Computed values

compound; symmetry; method; result
Au3InSn3; #148; r2SCAN; "Bader partial charge averaged over Au sites -0.88 e; Bader partial charge averaged over In sites 0.66 e; Bader partial charge averaged over Sn sites 0.66 e"
Y12Ni6Ag; #204; r2SCAN; "Bader partial charge averaged over Y sites 1.22 e; Bader partial charge averaged over Ni sites -1.85 e; Bader partial charge averaged over Ag sites -2.21 e"
Ni3Se4O10Cl2; #12; r²SCAN+U; "Bader partial charge averaged over Ni sites 1.35 e; Bader partial charge averaged over Se sites 2.10 e; Bader partial charge averaged over Cl sites -0.62 e; Bader partial charge averaged over O sites -1.12 e"
La2CoInO6; P21/c; r²SCAN+U; "Bader partial charge averaged over La sites 2.15 e; Bader partial charge averaged over Co sites 1.52 e; Bader partial charge averaged over In sites 1.93 e; Bader partial charge averaged over O sites -1.29 e"
Sr2MnRh4Sb3; #115; r2SCAN; "Bader partial charge averaged over Sr sites 1.40 e; Bader partial charge averaged over Mn sites 0.68 e; Bader partial charge averaged over Rh sites -0.85 e; Bader partial charge averaged over Sb sites -0.03 e"
ordered Sr0.25Ca0.75F2; #221; r2SCAN; "Bader partial charge averaged over Sr sites 1.71 e; Bader partial charge averaged over Ca sites 1.70 e; Bader partial charge averaged over F sites -0.85 e"
K3AgPu2S6; #12; r²SCAN+rVV10; "Bader partial charge averaged over K sites 0.80 e; Bader partial charge averaged over Ag sites 0.50 e; Bader partial charge averaged over Pu sites 1.97 e; Bader partial charge averaged over S sites -1.14 e"
AgGaSeS; I212121; r2SCAN; "Bader partial charge averaged over Ag sites 0.40 e; Bader partial charge averaged over Ga sites 1.21 e; Bader partial charge averaged over Se sites -0.73 e; Bader partial charge averaged over S sites -0.88 e"
CsNaBe2F6; C2/c; r2SCAN; "Bader partial charge averaged over Cs sites 0.93 e; Bader partial charge averaged over Na sites 0.92 e; Bader partial charge averaged over Be sites 1.79 e; Bader partial charge averaged over F sites -0.90 e"
HfS2I2; #12; r²SCAN+rVV10; "Bader partial charge averaged over Hf sites 2.07 e; Bader partial charge averaged over S sites -0.51 e; Bader partial charge averaged over I sites -0.53 e"
SrSbAs; P21/m; r²SCAN+rVV10; "Bader partial charge averaged over Sr sites 1.45 e; Bader partial charge averaged over Sb sites -0.06 e; Bader partial charge averaged over As sites -1.38 e"
Gd4N2Se2S; C2/m; r2SCAN; "Bader partial charge averaged over Gd sites 1.89 e; Bader partial charge averaged over N sites -1.74 e; Bader partial charge averaged over Se sites -1.34 e; Bader partial charge averaged over S sites -1.39 e"